Simulation summary

Heusler MnCo2Si in Fm-3m by GGA-PBEsol -> unit cell volume (Z = 4) 171.8 Å³, volume per atom 10.74 Å³
BaSrHfS4 in Cmmm by HSE -> conventional cell volume (28 atoms) 747.6 Å³, volume per atom 26.70 Å³
Cs$_{4}$Li$_{2}$Na$_{2}$Se$_{3}$Te in Fmm2, #42 by r²SCAN -> cell volume V 1603 Å³, number of formula units Z 4
CdZn3O4 in P-4m2 by rev-vdW-DF2 -> unit cell volume (8 atoms) 105.0 Å³, volume per atom 13.13 Å³
BBa$_{3}$C$_{25}$F$_{5}$La in R3, #146 by r²SCAN -> volume of the conventional unit cell (hexagonal axes, 105 atoms) 1232 Å³
As$_{7}$Cu$_{9}$Mn$_{3}$Nd$_{2}$ in P-6, #174 by r²SCAN -> unit cell volume 336.4 Å³, number of atoms in the cell 21
Al$_{2}$Cu in P2$_{1}$/m, #11 by r²SCAN -> cell volume V (6 atoms) 85.11 Å³
AlIrRhZn in F-43m, #216 by PET-MAD-S 1.6 (machine-learned potential) -> cell volume V 213.9 Å³, number of atoms in the cell 16
MgRu$_{6}$Zr$_{5}$ in Immm, #71 by r²SCAN -> volume of the unit cell 405.6 Å³, number of formula units Z 2
Al$_{2}$IrRh$_{3}$W$_{2}$ in Cmcm, #63 by PET-OMAD-S (machine-learned potential) -> cell volume V 443.3 Å³, number of atoms in the cell 32, volume per atom 13.85 Å³
AuMg$_{4}$Tl in I422, #97 by r²SCAN -> conventional cell volume (Z = 2) 265.9 Å³, volume per atom 22.16 Å³
AlNb$_{6}$Pb in Pm-3, #200 by PET-MAD-S 1.6 (machine-learned potential) -> cell volume 147.5 Å³, number of formula units Z 1, volume per atom 18.44 Å³
Cd3TeS2 in Fdd2 by r²SCAN+rVV10 -> conventional cell volume 2676 Å³, number of atoms in the cell 96
Sc$_{2}$SeZr in Cmcm, #63 by r²SCAN -> volume of the conventional unit cell 332.0 Å³, number of formula units Z 4
LaRh$_{2}$Sb$_{2}$ in P4/nmm, #129 by r²SCAN -> volume of the conventional unit cell (10 atoms) 218.0 Å³
LaLuY2O6 in P3m1 by SevenNet-l3i5 (machine-learned potential) -> volume of the unit cell 142.7 Å³, number of formula units Z 1
Tl6SeS2 in P31m by r²SCAN+rVV10 -> unit cell volume (9 atoms) 265.1 Å³
chalcopyrite AgAlS2 in I-42d by PET-OMAD-S (machine-learned potential) -> volume of the unit cell 331.1 Å³, number of atoms in the cell 16, volume per atom 20.69 Å³
LiAg3Br4 in Pm-3m by GGA-PBEsol -> volume of the conventional unit cell 179.8 Å³, number of formula units Z 1
CaP$_{2}$Ru$_{2}$ in I4/mmm, #139 by PET-OMAD-S (machine-learned potential) -> cell volume 156.2 Å³, number of formula units Z 2, volume per atom 15.62 Å³
Ag$_{2}$Cl$_{4}$Ni in Cmmm, #65 by r²SCAN+U -> unit cell volume (Z = 2) 321.9 Å³
B$_{2}$GeO$_{6}$Pb in R-3, #148 by GGA-PBEsol -> cell volume (hexagonal axes) 330.7 Å³, number of atoms in the cell 30
Ga3Al2PAs4 in R3m by PBE+D3(BJ) -> unit cell volume (hexagonal axes, 30 atoms) 673.3 Å³, volume per atom 22.44 Å³
AgIrF7 in C2/m by r²SCAN -> cell volume (36 atoms) 632.5 Å³, volume per atom 17.57 Å³
CdSe in P4$_{2}$/mnm, #136 by MACE-MPA-0 (machine-learned potential) -> cell volume V (Z = 4) 253.1 Å³
LaTaO4 in C2/m by GGA-PBE -> conventional cell volume (Z = 4) 405.6 Å³, volume per atom 16.90 Å³
CaNi$_{3}$O$_{4}$ in Pm-3n, #223 by CHGNet 0.3.0 (machine-learned potential) -> unit cell volume (Z = 2) 177.4 Å³
AlMg$_{2}$Ni in P6$_{3}$/mmc, #194 by GGA-PBEsol -> conventional cell volume (Z = 2) 131.9 Å³
Sb$_{2}$Sr in Cmm2, #35 by r²SCAN+rVV10 -> volume of the conventional unit cell (12 atoms) 380.0 Å³, volume per atom 31.67 Å³
CuLi$_{2}$ in P4/mmm, #123 by GGA-PBEsol -> volume of the unit cell (6 atoms) 84.45 Å³
O$_{4}$SnTi in Pmn2$_{1}$, #31 by GGA-PBE -> cell volume V 139.7 Å³, number of atoms in the cell 12
BiSTeTl in R3m, #160 by WC -> cell volume V (hexagonal axes, 12 atoms) 356.8 Å³, volume per atom 29.73 Å³